First-principles data

crystal & symmetry & functional & result \\
\hline
SnPbS$_2$ & Pmm2 & DFT (PBEsol) & conventional cell volume 99.55 Å³; number of atoms in the cell 4 \\
Ga3AgSn & R3m & DFT (PBEsol) & conventional cell volume (hexagonal axes) 290.7 Å³; number of formula units Z 3 \\
Ni2ZnSb & Fm-3m & r2SCAN meta-GGA & conventional cell volume 217.9 Å³; number of formula units Z 4 \\
U$_2$Li$_9$S$_8$ & R-3m & r2SCAN meta-GGA & conventional cell volume (hexagonal axes) 1080 Å³; number of atoms in the cell 57; volume per atom 18.94 Å³ \\
IrB (iridium monoboride) & P6$_3$/mmc & PET-OMAD-S (machine-learned potential) & conventional cell volume (Z = 2) 41.19 Å³; volume per atom 10.30 Å³ \\
Fe$_9$Mg$_3$O$_{16}$ & P1 & r2SCAN+U & conventional cell volume (Z = 1) 298.2 Å³ \\
RaAs$_2$O$_6$ & P-31m & HSE06 hybrid DFT & conventional cell volume 125.2 Å³; number of formula units Z 1; volume per atom 13.91 Å³ \\
ZnCaSrGeS$_5$ & Pbca & r2SCAN meta-GGA & conventional cell volume (72 atoms) 1627 Å³ \\
NbTiO$_4$ & I-4m2 & MACE-MPA-0 (machine-learned potential) & conventional cell volume 150.1 Å³; number of formula units Z 2; volume per atom 12.51 Å³ \\
Cr$_2$SiO$_4$ (chromium(II) orthosilicate) & Fddd & r2SCANh & conventional cell volume 610.4 Å³; number of atoms in the cell 56; volume per atom 10.90 Å³ \\
TmOI (thulium oxyiodide) & P4/nmm & r2SCAN+rVV10 & conventional cell volume 135.6 Å³; number of formula units Z 2 \\
WSeTe & P63mc & r2SCAN+D3(BJ)-ATM & conventional cell volume (Z = 2) 138.8 Å³ \\
TiPt & Pnma & DFT (PBEsol) & conventional cell volume (8 atoms) 122.2 Å³ \\
Zr$_2$Hf$_2$C$_3$N & R3m & PET-MAD-S 1.6 (machine-learned potential) & conventional cell volume (hexagonal axes, 24 atoms) 302.3 Å³; volume per atom 12.60 Å³ \\
TlNaKRbF$_6$ & P2$_1$/c & r2SCAN meta-GGA & conventional cell volume (Z = 4) 682.4 Å³; volume per atom 17.06 Å³ \\
Cu$_4$CoIrMoW & Amm2 & DFT (PBEsol) & conventional cell volume (16 atoms) 203.6 Å³ \\